DFT results

r²SCAN run on Co1 Ni1 Ti4 in F4̄3m, #216 (remark: the magnetic order is undecided) finished: total magnetic moment = 0.68 μB per formula unit
PBEsol run on Co1 H7 K2 in Imm2, #44 finished: total magnetic moment = 0.00 μB per formula unit